First-principles data

Formula & Symmetry & Functional & Result \\
\hline
Pb2ZrTiO6 & I4mm & PBE & unit cell volume (20 atoms) 283.3 Å³ \\
CaCs$_2$ClI$_3$ & Immm & PET-OMAD-S (machine-learned potential) & unit cell volume (Z = 2) 619.8 Å³ \\
GaAu$_2$LuS$_4$ & I$\bar{4}$ & PET-MAD-S 1.6 (machine-learned potential) & unit cell volume 364.4 Å³; number of formula units Z 2 \\
CSi5 & P3m1 & PET-OMat-S (machine-learned potential) & unit cell volume 101.1 Å³; number of atoms in the cell 6 \\
PtSi & Fm$\bar{3}$m & PBEsol & unit cell volume 124.7 Å³; number of formula units Z 4 \\
IrLu$_2$SiTe & R3m & r2SCAN & unit cell volume (hexagonal axes, Z = 3) 340.4 Å³ \\
ZnSb$_2$ & P2$_1$/c & r2SCAN+rVV10 & unit cell volume 733.0 Å³; number of atoms in the cell 24 \\
Pt6GeSi2 & Fmmm & r2SCAN & unit cell volume (Z = 4) 570.7 Å³ \\
Be$_3$Cd$_5$Se$_4$Te$_4$ & R3m & MACE-MPA-0 (machine-learned potential) & unit cell volume (hexagonal axes) 1346 Å³; number of formula units Z 3 \\
LuLaO$_3$ & P$\bar{6}$m2 & optB88-vdW & unit cell volume 100.7 Å³; number of atoms in the cell 5 \\
AuIn$_2$Cl$_3$ & P$\bar{3}$m1 & r2SCAN & unit cell volume (Z = 1) 166.6 Å³ \\
AlIn$_3$O$_6$ & Cm & PBE & unit cell volume (20 atoms) 254.8 Å³ \\
La2AgSi & Fm-3m & r2SCAN & unit cell volume 426.7 Å³; number of atoms in the cell 16 \\
Pt$_6$SiGe & I$\bar{4}$2m & HSE12s & unit cell volume 236.6 Å³; number of atoms in the cell 16 \\
YOTeI & P4/nmm & r2SCAN+rVV10 & unit cell volume 213.1 Å³; number of atoms in the cell 8 \\
Ti$_3$Ac$_2$Cs$_2$O$_{10}$ & I4/mmm & r2SCAN & unit cell volume 508.0 Å³; number of formula units Z 2 \\
Al$_2$Cu$_3$PdZr$_2$ & P3m1 & PBEsol & unit cell volume (8 atoms) 124.1 Å³ \\
AlZr$_3$N & Cmcm & r2SCAN & unit cell volume 350.0 Å³; number of atoms in the cell 20 \\
SnHgTl$_2$Te$_4$ & I$\bar{4}$2m & HSE06 & unit cell volume 542.2 Å³; number of atoms in the cell 16 \\
PtCoSi$_2$ & P2$_1$ & MACE-MPA-0 (machine-learned potential) & unit cell volume 101.2 Å³; number of atoms in the cell 8 \\
HgCd$_3$MgSeTe$_4$ & P1 & r2SCAN & unit cell volume (10 atoms) 335.4 Å³ \\
SrI$_2$ & Pnma & vdW-DF3-opt2 & unit cell volume 499.2 Å³; number of formula units Z 4 \\
tetragonal VGaMgO4 & P4_1 & r2SCAN+U & unit cell volume (28 atoms) 296.0 Å³ \\
BAl6P6Sb & R3m & PBEsol & unit cell volume (hexagonal axes, 42 atoms) 850.8 Å³; volume per atom 20.26 Å³ \\